At the PBEsol level, TiMnCo2 [P4/mmm] shows a current-weighted carrier mean free path ℓ (300 K) of 16 nm and a net majority-spin polarisation of the electric current of -2 %.
At the PBEsol level, PuSi₂ (plutonium disilicide) [P6/mmm] shows a current-weighted carrier mean free path ℓ (300 K) of 4.8 nm and an unsigned degree of spin polarization of the electric current of 0.0 %.
At the PBEsol level, Fe5Rh3 [Im-3m] shows a current-weighted carrier mean free path ℓ (300 K) of 51 nm and a net majority-spin polarisation of the electric current of 90 %.
At the PBEsol level, Co₄Pt [I4/m] shows a current-weighted carrier mean free path ℓ (300 K) of 40 nm and a net majority-spin polarisation of the electric current of 86 %.